When SrMn(CO3)2 (P2_1/c, #14) is calculated with r2SCAN+U, the volume is 12.2 Å3/atom.

When tungsten zinc arsenide (WZn3As4) (Pmn2_1, #31) is calculated with r2SCAN+rVV10, the volume is 22.5 Å3/atom.

When chromium ruthenium antimonide (CrRuSb6) (C2/m, #12) is calculated with r2SCAN+rVV10, the volume is 25.9 Å3/atom.

When Zr6Ni7Al16 intermetallic (Fm-3m, #225) is calculated with r2SCAN meta-GGA, the volume is 15.0 Å3/atom.

We ran rev-vdW-DF2 on Y8C3N (R-3m) and found that its volume is 22.0 Å3/atom.

We ran SCAN on potassium barium rhenium oxide (KBa2ReO6) (Fm-3m, #225) and found that its volume is 16.0 Å3/atom.

When titanium tantalum molybdenum carbide (Ti2TaMoC4) (P6_3/mmc, #194) is calculated with r2SCAN meta-GGA, the volume is 10.4 Å3/atom.

When Ta2Mn3Ru (P63/mmc) is calculated with r2SCAN meta-GGA, the volume is 14.3 Å3/atom.